DFT-r2SCAN predicts that Ag1 Ba2 Mg2 [C2/c] has an energy above the ground-state hull of 63 meV atom⁻¹, an atomization energy per atom of 2.17 eV atom⁻¹, a total DOS at the Fermi energy of 0.87 per eV per atom, a Sommerfeld parameter γ from the bare DOS at E_F of 10.30 mJ/(mol K²) and a mass density of 4.05 g/cm^3.
DFT-r2SCAN gives Cu12 Ge3 Si1 [P4/mmm] an energy above the ground-state hull of 41 meV atom⁻¹, an atomization energy per atom of 3.92 eV atom⁻¹, a total DOS at the Fermi energy of 0.31 per eV per atom, a Sommerfeld parameter γ from the bare DOS at E_F of 11.7 mJ/(mol K²) and a mass density of 8.58 g/cm^3.
DFT-r2SCAN gives In1 Mn8 Ta3 [P3m1] an energy above the ground-state hull of 37 meV atom⁻¹, an atomization energy per atom of 4.38 eV atom⁻¹, a total DOS at the Fermi energy of 0.67 per eV per atom, a Sommerfeld parameter γ from the bare DOS at E_F of 18.8 mJ/(mol K²), a mass density of 10.59 g/cm^3 and a formation energy with SOC of -0.043 eV atom⁻¹.
DFT-r2SCAN predicts that As4 Nb3 Ni4 [Pm] has an energy above the ground-state hull of 0.0 meV atom⁻¹, an atomization energy per atom of 5.04 eV atom⁻¹, a total DOS at the Fermi energy of 0.57 per eV per atom, a Sommerfeld parameter γ from the bare DOS at E_F of 14.7 mJ/(mol K²) and a mass density of 8.23 g/cm^3.
DFT-r2SCAN gives Ta4GaGe [P4/mcc] an energy above the ground-state hull of 37 meV atom⁻¹, an atomization energy per atom of 6.75 eV atom⁻¹, a total DOS at the Fermi energy of 0.47 per eV per atom, a Sommerfeld parameter γ from the bare DOS at E_F of 6.60 mJ/(mol K²), a mass density of 14.33 g/cm^3 and a formation energy with SOC of -0.344 eV atom⁻¹.
DFT-r2SCAN gives CaFePdAs2 [I-4m2] an energy above the ground-state hull of 54 meV atom⁻¹, an atomization energy per atom of 3.97 eV atom⁻¹, a total DOS at the Fermi energy of 0.34 per eV per atom, a Sommerfeld parameter γ from the bare DOS at E_F of 3.95 mJ/(mol K²) and a mass density of 6.31 g/cm^3.
DFT-r2SCAN gives Al3 Sb1 V12 [Pmmm] an energy above the ground-state hull of 84 meV atom⁻¹, an atomization energy per atom of 4.53 eV atom⁻¹, a total DOS at the Fermi energy of 1.22 per eV per atom, a Sommerfeld parameter γ from the bare DOS at E_F of 45.9 mJ/(mol K²), a mass density of 5.98 g/cm^3 and a formation energy with SOC of -0.193 eV atom⁻¹.
DFT-r2SCAN gives Ca1 Ga1 [Pnma] an energy above the ground-state hull of 1 meV atom⁻¹, an atomization energy per atom of 2.99 eV atom⁻¹, a total DOS at the Fermi energy of 0.59 per eV per atom, a Sommerfeld parameter γ from the bare DOS at E_F of 2.80 mJ/(mol K²) and a mass density of 3.47 g/cm^3.
DFT-r2SCAN predicts that Mo1 Rh6 Zn5 [Cmmm] has an energy above the ground-state hull of 0.0 meV atom⁻¹, an atomization energy per atom of 4.23 eV atom⁻¹, a total DOS at the Fermi energy of 0.35 per eV per atom, a Sommerfeld parameter γ from the bare DOS at E_F of 9.8 mJ/(mol K²) and a mass density of 10.61 g/cm^3.
DFT-r2SCAN gives Al1 O1 Sc3 [Pm-3m] an energy above the ground-state hull of 0.0 meV atom⁻¹, an atomization energy per atom of 5.27 eV atom⁻¹, a total DOS at the Fermi energy of 0.64 per eV per atom, a Sommerfeld parameter γ from the bare DOS at E_F of 7.60 mJ/(mol K²) and a mass density of 3.54 g/cm^3.
DFT-r2SCAN predicts that Au1 C1 Ni1 Sc2 [P4/mmm] has an energy above the ground-state hull of 13 meV atom⁻¹, an atomization energy per atom of 5.39 eV atom⁻¹, a total DOS at the Fermi energy of 0.63 per eV per atom, a Sommerfeld parameter γ from the bare DOS at E_F of 7.40 mJ/(mol K²), a mass density of 7.76 g/cm^3 and a formation energy with SOC of -0.653 eV atom⁻¹.
DFT-r2SCAN predicts that Ni7GaSi2 [I4/mmm] has an energy above the ground-state hull of 86 meV atom⁻¹, an atomization energy per atom of 4.83 eV atom⁻¹, a total DOS at the Fermi energy of 0.34 per eV per atom, a Sommerfeld parameter γ from the bare DOS at E_F of 8.1 mJ/(mol K²) and a mass density of 7.63 g/cm^3.
DFT-r2SCAN gives Fe1 Rh1 Sn4 [I422] an energy above the ground-state hull of 129 meV atom⁻¹, an atomization energy per atom of 3.93 eV atom⁻¹, a total DOS at the Fermi energy of 0.52 per eV per atom, a Sommerfeld parameter γ from the bare DOS at E_F of 7.38 mJ/(mol K²), a mass density of 8.90 g/cm^3 and a formation energy with SOC of -0.070 eV atom⁻¹.
r²SCAN+rVV10 gives 1T-NbS2 [P-3m1] an energy above the ground-state hull of 42 meV atom⁻¹, an atomization energy per atom of 5.49 eV atom⁻¹, a total DOS at the Fermi energy of 0.64 per eV per atom, a Sommerfeld parameter γ from the bare DOS at E_F of 4.53 mJ/(mol K²) and a mass density of 4.47 g/cm^3. In the lab, NbS2 (phase not stated) shows a cohesive energy of 5.68 eV per atom and a Sommerfeld coefficient of 10.71 mJ/(mol K²). In the lab, NbS2 (rhombohedral, R3m) shows a density of 4.4 g/cm³ (298 K).
DFT-r2SCAN predicts that Bi1 Ca1 O6 Sr2 [R-3] has an energy above the ground-state hull of 98 meV atom⁻¹, an atomization energy per atom of 4.72 eV atom⁻¹, a total DOS at the Fermi energy of 0.65 per eV per atom, a Sommerfeld parameter γ from the bare DOS at E_F of 15.2 mJ/(mol K²), a mass density of 5.69 g/cm^3 and a formation energy with SOC of -2.171 eV atom⁻¹.
DFT-r2SCAN gives Nb4 O6 Sr1 [P4/mmm] an energy above the ground-state hull of 5 meV atom⁻¹, an atomization energy per atom of 6.69 eV atom⁻¹, a total DOS at the Fermi energy of 0.21 per eV per atom, a Sommerfeld parameter γ from the bare DOS at E_F of 5.4 mJ/(mol K²) and a mass density of 6.54 g/cm^3.
DFT-r2SCAN gives Cu4 La3 Zn4 [Immm] an energy above the ground-state hull of 30 meV atom⁻¹, an atomization energy per atom of 3.29 eV atom⁻¹, a total DOS at the Fermi energy of 0.61 per eV per atom, a Sommerfeld parameter γ from the bare DOS at E_F of 15.7 mJ/(mol K²) and a mass density of 6.97 g/cm^3.
DFT-r2SCAN predicts that Ba3Al [Pnma] has an energy above the ground-state hull of 50 meV atom⁻¹, an atomization energy per atom of 2.51 eV atom⁻¹, a total DOS at the Fermi energy of 0.38 per eV per atom, a Sommerfeld parameter γ from the bare DOS at E_F of 3.56 mJ/(mol K²) and a mass density of 3.55 g/cm^3.
DFT-r2SCAN predicts that Sr2AuZn7 [P-4m2] has an energy above the ground-state hull of 55 meV atom⁻¹, an atomization energy per atom of 2.04 eV atom⁻¹, a total DOS at the Fermi energy of 0.51 per eV per atom, a Sommerfeld parameter γ from the bare DOS at E_F of 12.1 mJ/(mol K²), a mass density of 6.78 g/cm^3 and a formation energy with SOC of -0.308 eV atom⁻¹.
DFT-r2SCAN gives Ag2 Ga8 Zn1 [C2/m] an energy above the ground-state hull of 102 meV atom⁻¹, an atomization energy per atom of 2.63 eV atom⁻¹, a total DOS at the Fermi energy of 0.30 per eV per atom, a Sommerfeld parameter γ from the bare DOS at E_F of 7.8 mJ/(mol K²) and a mass density of 6.75 g/cm^3.
DFT-r2SCAN predicts that Ge1 Pd1 Sr1 [P213] has an energy above the ground-state hull of 0.0 meV atom⁻¹, an atomization energy per atom of 4.05 eV atom⁻¹, a total DOS at the Fermi energy of 0.21 per eV per atom, a Sommerfeld parameter γ from the bare DOS at E_F of 1.50 mJ/(mol K²) and a mass density of 6.06 g/cm^3.
DFT-r2SCAN gives Ga7 Ni1 Y2 [P4mm] an energy above the ground-state hull of 47 meV atom⁻¹, an atomization energy per atom of 3.82 eV atom⁻¹, a total DOS at the Fermi energy of 0.24 per eV per atom, a Sommerfeld parameter γ from the bare DOS at E_F of 5.6 mJ/(mol K²) and a mass density of 6.63 g/cm^3.
DFT-r2SCAN gives Cu1 Pt1 Si2 Y1 [P4/nmm] an energy above the ground-state hull of 11 meV atom⁻¹, an atomization energy per atom of 5.51 eV atom⁻¹, a total DOS at the Fermi energy of 0.29 per eV per atom, a Sommerfeld parameter γ from the bare DOS at E_F of 3.45 mJ/(mol K²), a mass density of 8.10 g/cm^3 and a formation energy with SOC of -0.900 eV atom⁻¹.
DFT-r2SCAN gives Ti1 V14 W1 [Cmmm] an energy above the ground-state hull of 27 meV atom⁻¹, an atomization energy per atom of 4.87 eV atom⁻¹, a total DOS at the Fermi energy of 1.38 per eV per atom, a Sommerfeld parameter γ from the bare DOS at E_F of 52.0 mJ/(mol K²), a mass density of 7.15 g/cm^3 and a formation energy with SOC of 0.007 eV atom⁻¹.
DFT-r2SCAN gives AcNiH4 [P21/m] an energy above the ground-state hull of 0.0 meV atom⁻¹, an atomization energy per atom of 3.45 eV atom⁻¹, a total DOS at the Fermi energy of 0.13 per eV per atom, a Sommerfeld parameter γ from the bare DOS at E_F of 1.80 mJ/(mol K²), a mass density of 7.39 g/cm^3 and a formation energy with SOC of -0.524 eV atom⁻¹.
DFT-r2SCAN gives Co1 Ru1 Sc1 Sn1 [F-43m] an energy above the ground-state hull of 63 meV atom⁻¹, an atomization energy per atom of 5.01 eV atom⁻¹, a total DOS at the Fermi energy of 0.18 per eV per atom, a Sommerfeld parameter γ from the bare DOS at E_F of 1.72 mJ/(mol K²), a mass density of 8.63 g/cm^3 and a formation energy with SOC of -0.428 eV atom⁻¹.
DFT-r2SCAN gives Ba3 Pt2 Sn3 [Cmcm] an energy above the ground-state hull of 91 meV atom⁻¹, an atomization energy per atom of 4.25 eV atom⁻¹, a total DOS at the Fermi energy of 0.50 per eV per atom, a Sommerfeld parameter γ from the bare DOS at E_F of 9.44 mJ/(mol K²), a mass density of 7.82 g/cm^3 and a formation energy with SOC of -0.827 eV atom⁻¹.
DFT-r2SCAN gives quasi-skutterudite Sr3Rh4Sn13 [Pm-3n] an energy above the ground-state hull of 5 meV atom⁻¹, an atomization energy per atom of 3.99 eV atom⁻¹, a total DOS at the Fermi energy of 0.48 per eV per atom, a Sommerfeld parameter γ from the bare DOS at E_F of 22.4 mJ/(mol K²), a mass density of 7.67 g/cm^3 and a formation energy with SOC of -0.507 eV atom⁻¹.
DFT-r2SCAN predicts that Ba2 Ga1 Ge1 Pt6 [R-3m] has an energy above the ground-state hull of 37 meV atom⁻¹, an atomization energy per atom of 5.26 eV atom⁻¹, a total DOS at the Fermi energy of 0.49 per eV per atom, a Sommerfeld parameter γ from the bare DOS at E_F of 11.5 mJ/(mol K²), a mass density of 12.06 g/cm^3 and a formation energy with SOC of -0.732 eV atom⁻¹.
DFT-r2SCAN gives Hf4C2SbAs [P-6m2] an energy above the ground-state hull of 38 meV atom⁻¹, an atomization energy per atom of 6.73 eV atom⁻¹, a total DOS at the Fermi energy of 0.55 per eV per atom, a Sommerfeld parameter γ from the bare DOS at E_F of 10.40 mJ/(mol K²), a mass density of 11.71 g/cm^3 and a formation energy with SOC of -0.965 eV atom⁻¹.
DFT-r2SCAN gives La2 P1 Pd8 [Amm2] an energy above the ground-state hull of 0.0 meV atom⁻¹, an atomization energy per atom of 4.81 eV atom⁻¹, a total DOS at the Fermi energy of 0.39 per eV per atom, a Sommerfeld parameter γ from the bare DOS at E_F of 10.1 mJ/(mol K²) and a mass density of 9.47 g/cm^3.
DFT-r2SCAN predicts that Al5 Co1 V1 [P4/mmm] has an energy above the ground-state hull of 65 meV atom⁻¹, an atomization energy per atom of 4.22 eV atom⁻¹, a total DOS at the Fermi energy of 0.29 per eV per atom, a Sommerfeld parameter γ from the bare DOS at E_F of 4.83 mJ/(mol K²) and a mass density of 3.92 g/cm^3.